First-principles data

rhombohedral FeF3 (R-3c), (10-14) surface, ending in F over FeF by r²SCAN+U → site-projected magnetic moment of the outermost Fe atoms 3.82 Bohr magnetons
Sn$_{5}$GeCl$_{12}$ (C2/m) by r²SCAN+rVV10 → calculated band gap in the presence of spin-orbit coupling 2.45 eV
RuHgF$_{5}$ (C2/c) by r²SCAN+rVV10 → closest Ru–F contact distance 1.96 angstrom, closest Hg–F contact distance 2.27 angstrom
CaRhAs2 (P4/nmm) by r²SCAN → Rh 4d orbital occupancy per atom 8.2, E$_{F}$-referenced center of mass of the occupied Rh 4d partial DOS -3.51 eV, As 4s orbital occupancy per atom 1.7, E$_{F}$-referenced center of mass of the occupied As 4s partial DOS -11.25 eV, As 4p orbital occupancy per atom 3.8, E$_{F}$-referenced center of mass of the occupied As 4p partial DOS -3.44 eV
PdNb$_{2}$Ti$_{6}$ (P$\bar{1}$) by r²SCAN → g(E$_{F}$) 1.23 per eV per atom
Rb$_{2}$In$_{2}$Te$_{6}$O$_{16}$ (P$\bar{1}$) by rVV10 → ΔH$_{f}$ -1.4 eV atom⁻¹
Ta4MnNi (I422) by r²SCAN → bare conduction-electron plasma energy E$_{p}$ 2.96 eV, lowest bare plasma energy over all polarisations 2.83 eV, energy of the lowest plasmon mode 20.19 eV, Q$_{LSP}$ (−ε′/ε″) at 633 nm 0.09, α$_{s}$ (opaque sample) 38 %, daylight transmittance of a 10 nm film 18 %
MoLiKCl$_{6}$ (Cc) by r²SCAN+U+rVV10 → Curie temperature T$_{C}$ 4.9 K, T$_{ord}$ (mean field) 8.6 K, Curie–Weiss θ 8.6 K, total magnon bandwidth W$_{mag}$ 4.9 meV, magnon stiffness 9.3 meV Å², exchange constant A 0.03 pJ/m
In$_{2}$Pd$_{2}$MgBa (P$\bar{3}$m1) by r²SCAN → volume 25 Å³ per atom
Rh$_{2}$CrV (P4/mmm) by r²SCAN → electric field gradient (EFG) V$_{zz}$ at vanadium nuclei -0.98 ×10²¹ V/m², EFG asymmetry parameter η at the V site 0.00, magnitude of the V quadrupole coupling constant 1.23 MHz, maximum vanadium nuclear quadrupole resonance (NQR) frequency 0.264 MHz, electric field gradient (EFG) V$_{zz}$ at chromium nuclei -1.70 ×10²¹ V/m², EFG asymmetry parameter η at the Cr site 0.00
Pt$_{6}$Rh$_{2}$Ni (C2/m) by r²SCAN → closest Ni–Pt contact distance 2.64 angstrom, closest Rh–Pt contact distance 2.67 angstrom
Ac6TeO12 (R-3) by r²SCAN → electron effective mass m* 0.59 m0
C$_{17}$H$_{11}$ClO$_{2}$ (P2$_{1}$) by r²SCAN+rVV10 shifted to the HSE06 gap → n$_{∞}$ 1.89, optical permittivity ε$_{opt}$ 3.55, refractive index n (λ = 589 nm) 1.98, birefringence in the long-wavelength limit 0.285, refractive-index anisotropy at 589 nm 0.398, constringence 10
Be$_{4}$CsP$_{3}$ (P4/mmm), +1% uniaxial strain along [100] by LAK → calculated lowest direct band-gap energy E$_{dir}$ 1.209 eV
Ni$_{2}$Sc$_{6}$Si (Immm) by r²SCAN → volume 19 Å³ per atom
MgPb2SnSe4 (C2/m), at 3 GPa by optB88-vdW → wavenumber of the lowest-lying optical phonon at the Brillouin zone centre (negative if imaginary) 53.54 1/cm
Pt$_{8}$Ti (I4/mmm), at 300 K by r²SCAN (remark: metallic, and in good metals electrons carry most of the heat; the lattice part leaves out scattering by electrons, so may be too high) → electronic thermal conductivity LσT at room temperature (Wiedemann–Franz) 60 W/m-K, lattice thermal conductivity 5.2 W/m-K, isotopically pure κ$_{ph}$ 5.3 W/m-K, lattice contribution to the thermal conductivity with 100 nm grains 4.1 W/m-K, phonon thermal diffusivity 2.0 mm²/s, volumetric specific heat at constant volume 2.63 MJ/(m³ K), anharmonic linewidth/frequency (heat-capacity-weighted, %) 1.2
Hf3PbC2 (P63/mmc) by r²SCAN → density ρ 13.20 g cm⁻³, E$_{compound}$ − E$_{competing}$ phases -17 meV atom⁻¹, cohesive energy (E$_{coh}$) 7.06 eV atom⁻¹, total DOS at the Fermi energy 0.25 per eV per atom
hexagonal Y(OH)3 (P63/m) by r²SCAN → Δa/a (%) per 1% ΔV/V 0.44, percentage change in lattice constant c for a volume change of 1% 0.12
Y2CuAl8 (P4/mmm) by r²SCAN → electric field gradient (EFG) V$_{zz}$ at copper nuclei 0.56 ×10²¹ V/m², EFG asymmetry parameter η at the Cu site 0.00, magnitude of the Cu quadrupole coupling constant 2.99 MHz, maximum copper nuclear quadrupole resonance (NQR) frequency 1.50 MHz
AuAgO$_{3}$ (C2) by r²SCAN+rVV10 → B$_{0}$ 107 GPa
Ag$_{3}$CaBa$_{2}$Sb$_{4}$ (P$\bar{4}$m2) by r²SCAN+rVV10 → colour parameter L* 68, a* coordinate in CIELAB color space -2, colour coordinate b* -6, CIELAB chroma 6
Al$_{5}$NiMnZr (I4mm) by r²SCAN → bare plasma frequency ω$_{pl}$ 3.31 eV, RMS Fermi velocity 3.25 ×10⁵ m/s, interconnect figure of merit ρλ 18.9 ×10⁻¹⁶ Ω m², ω$_{p}$,min 2.50 eV, maximum plasma energy ħω_p 3.65 eV, resistivity scaling figure of merit ρλ for the best axis 18.1 ×10⁻¹⁶ Ω m²
PtRh$_{4}$Ni$_{4}$ (I4/mmm) by r²SCAN + SOC → magnetocrystalline anisotropy constant 3.11 MJ/m³, MCA energy 0.28 meV per magnetic atom, anisotropy field 10 T, magnetic hardness parameter κ 2.58, BH_max limit 117 kJ/m³, spin magnetisation 0.77 T